With r²SCAN, we obtain for Mn₂NiTe₄ (C2/m) a resistivity times mean free path along worst axis of 34.3 ×10⁻¹⁶ Ω m² and a spin polarisation of current of 57 %.
With r²SCAN+rVV10, we obtain for PtS₂Te₃Y₆ (C2/m) a resistivity times mean free path along worst axis of 56.0 ×10⁻¹⁶ Ω m².
With r²SCAN, we obtain for CaNi₂Sb₂ (I4/mmm) a resistivity times mean free path along worst axis of 15.6 ×10⁻¹⁶ Ω m².
With r²SCAN, we obtain for Cu₂GaPd₄ (P1) a resistivity times mean free path along worst axis of 15.7 ×10⁻¹⁶ Ω m².
With r²SCAN, we obtain for Mg₃Pd₂Zn₉ (Immm) a resistivity times mean free path along worst axis of 16.1 ×10⁻¹⁶ Ω m².
With r²SCAN, we obtain for HfRhIr2 (P4/mmm) a resistivity times mean free path along worst axis of 9.37 ×10⁻¹⁶ Ω m².
With r²SCAN, we obtain for AuTaZr (P4/nmm) a resistivity times mean free path along worst axis of 20.9 ×10⁻¹⁶ Ω m².
Calculations on InTe₄Tl₂U (P2/m) with r²SCAN+rVV10 yield a resistivity times mean free path along worst axis of 306 ×10⁻¹⁶ Ω m².
Calculations on NbW3 (P4/mmm) with r²SCAN yield a resistivity times mean free path along worst axis of 11.0 ×10⁻¹⁶ Ω m².
With r²SCAN, we obtain for Pd6GaSe2 (I4mm) a resistivity times mean free path along worst axis of 53.9 ×10⁻¹⁶ Ω m².
Calculations on NbFe2B4 (Immm) with r²SCAN yield a resistivity times mean free path along worst axis of 19.3 ×10⁻¹⁶ Ω m².
Calculations on SrAg4Al4 (I4/m) with r²SCAN yield a resistivity times mean free path along worst axis of 42.9 ×10⁻¹⁶ Ω m².
With r²SCAN, we obtain for In₄MoRh₅ (P4/mmm) a resistivity times mean free path along worst axis of 13.6 ×10⁻¹⁶ Ω m².
With r²SCAN, we obtain for Au₄InZn₂ (R3̄m) a resistivity times mean free path along worst axis of 13.6 ×10⁻¹⁶ Ω m².
Calculations on AgPd₂Y (P4/mmm) with r²SCAN yield a resistivity times mean free path along worst axis of 34.4 ×10⁻¹⁶ Ω m².
Calculations on AuS₆Ti₃ (R3̄) with r²SCAN yield a resistivity times mean free path along worst axis of 80.3 ×10⁻¹⁶ Ω m².